First-principles data

MACE-MPA-0 (machine-learned potential) gives cubic ordered Mg0.25Hg0.75Te in P-43m a unit cell volume (8 atoms) of 291.7 Å³.

r2SCAN gives tetragonal intermetallic NiRh2Cu in P4mm a unit cell volume (4 atoms) of 49.96 Å³.

PBEsol predicts that cubic intermetallic ScRhFeCd in F-43m has a unit cell volume (Z = 4) of 249.8 Å³.

LDA predicts that LiZnN in F-43m has a cell volume V of 109.5 Å³ and a number of atoms in the cell of 12.

r2SCAN gives orthorhombic strontium orthogermanate in Fddd a unit-cell volume of 902.7 Å³, a number of formula units Z of 8 and a volume per atom of 16.12 Å³.

r2SCAN gives tetragonal intermetallic Tm12Fe3In2 in I4/mmm a volume of the conventional unit cell of 867.0 Å³ and a number of formula units Z of 2.

optB86b-vdW gives rhombohedral zirconium titanium carbide (ZrTiC2) in R-3m a unit-cell volume (hexagonal axes) of 138.3 Å³ and a number of formula units Z of 3.

rigid-ion Morse (force field) predicts that orthorhombic magnesium zinc oxide (MgZn2O3) in Imm2 has a unit cell volume of 141.7 Å³ and a number of atoms in the cell of 12.